## wolframite nickel(II) tungstate
HSE06 results
conventional cell volume (Z = 2): 128.3 Å³

## FeNiSi4 (P4/mmm)
r²SCAN results
conventional cell volume: 76.44 Å³
number of formula units Z: 1

## NaLiAg2HfS4 (No. 111)
rev-vdW-DF2 results
conventional cell volume (Z = 1): 224.7 Å³

## potassium chloride
PBE+D3 results
conventional cell volume (8 atoms): 260.5 Å³

## SnGeSi2O8 (No. 143)
GGA-PBEsol results
conventional cell volume: 214.3 Å³
number of formula units Z: 1

## BaAuCu (No. 187)
GGA-PBEsol results
conventional cell volume: 75.97 Å³
number of formula units Z: 1
volume per atom: 25.32 Å³

## sodium hydrogen selenide (No. 160)
MACE-MPA-0 (machine-learned potential) results
conventional cell volume (hexagonal axes): 181.6 Å³
number of formula units Z: 3

## K3ScS3 (No. 12)
r²SCAN+rVV10 results
conventional cell volume: 848.4 Å³
number of atoms in the cell: 28

## BaBi2Sb (No. 123)
GGA-PBEsol results
conventional cell volume: 125.6 Å³
number of formula units Z: 1

## W3PtSi5 (No. 44)
GGA-PBE results
conventional cell volume: 255.7 Å³
number of atoms in the cell: 18
volume per atom: 14.20 Å³

## YFeIrO6 (P312)
r²SCAN+U results
conventional cell volume: 110.5 Å³
number of atoms in the cell: 9

## AgCd2AlSe4 (No. 121)
N12 results
conventional cell volume: 420.8 Å³
number of formula units Z: 2